Calculated properties

At the PBEsol+DMFT level, Ta2Nb2CN (space group P3m1) shows an electronic heat capacity coefficient of 6.564 mJ/(mol K²). According to PBEsol+DMFT, NiZnAl (space group Imma) has an electronic heat capacity coefficient of 2.310 mJ/(mol K²). According to r2SCAN, Ba2Au3Bi (space group Fmmm) has an E_above_hull of 45 meV/atom, a cohesive energy of 3.60 eV per atom, a DOS(EF) of 0.31 per eV per atom, a γ_band of 4.38 mJ/(mol K²), a D_calc of 9.61 g/cm^3 and an energy of formation including the spin-orbit interaction of -0.817 eV per atom. At the ab initio molecular dynamics (r2SCAN, at a learned potential's melting point) level, Sc3PtZn2 (space group P-3m1) shows a latent heat of melting from ab initio MD of 120.6 kJ/mol, a volume change on melting of 7.2 %, a volume of the solid at the calculated melting point from ab initio molecular dynamics of 19.24 Å³/atom, a DFT-MD liquid density ρL at the computed Tm of 6.18 g/cm^3, an atom-averaged self-diffusivity of the melt at the predicted melting point from first-principles molecular dynamics of 1.2 10⁻⁵ cm²/s and an AIMD density of states at the Fermi level of the liquid at the calculated melting point of 0.82 per eV and atom. According to PBEsol+DMFT, dicobalt phosphide (Co2P) (space group Fm-3m) has an electronic heat capacity coefficient of 4.482 mJ/(mol K²). According to r2SCAN+rVV10, the niobium nickel telluride NbNiTe5 (space group Cmcm) has an E_above_hull of 0.0 meV/atom, a cohesive energy of 3.83 eV per atom, a DOS(EF) of 0.27 per eV per atom, a γ_band of 4.48 mJ/(mol K²), a D_calc of 7.04 g/cm^3 and an energy of formation including the spin-orbit interaction of -0.375 eV per atom. According to r2SCAN+rVV10, Tl6SBr4 (space group P4/mnc) has an isochoric heat capacity CV at T = 50 K of 200 J/(mol K), an isochoric heat capacity CV at T = 100 K of 248 J/(mol K), an isochoric heat capacity CV at T = 200 K of 267 J/(mol K), an isochoric heat capacity CV at T = 298 K of 271 J/(mol K), an isochoric heat capacity CV at T = 600 K of 274 J/(mol K) and an isochoric heat capacity CV at T = 1000 K of 274 J/(mol K). At the PET-MAD, harmonic, on a structure that the potential relaxed and DFT didn't level, the titanium tantalum nitride TiTaN3 (space group C2/m) shows a MLIP ratio of the top to the bottom of the first phonon gap (1 if gapless) of 1, a ZPE (MLIP) of 75.1 meV/atom and a vibrational contribution to the entropy at T = 298 K (ML potential) of 86.0 J/(mol K).